Formula; Space group; Functional; Remark; Result
GaPO₄ (gallium(III) phosphate); C222₁, #20; DFT (r2SCAN); -; "unit-cell volume 335.0 Å³; number of atoms in the cell 24"
rhombohedral dibismuth tritelluride; -; MACE-MPA-0 (a learned potential that was trained on PBE), at its own relaxed structure and not DFT's; -; volume of the unit cell (hexagonal axes, Z = 3) 543.0 Å³
ScHf2Pt3; P4/mmm; PET-OMAD-S (machine-learned potential); -; cell volume V (6 atoms) 106.8 Å³
beta-cristobalite silicon(IV) oxide; I4̄2d, #122; rigid-ion Morse (force field); doubtful; "cell volume (Z = 4) 204.1 Å³; volume per atom 17.01 Å³"
Rb₂AgInBr₆; Fm3̄m, #225; MACE-MPA-0 (machine-learned potential); -; volume of the conventional unit cell (Z = 4) 1386 Å³
Ca₈Co; Fm3̄m, #225; HSE12s; -; unit cell volume (36 atoms) 1412 Å³
HfNbV4; F-43m; HSE12s; -; "unit cell volume 367.2 Å³; number of formula units Z 4"
SnSi₂; P6/mmm, #191; PW91; -; cell volume (Z = 1) 61.94 Å³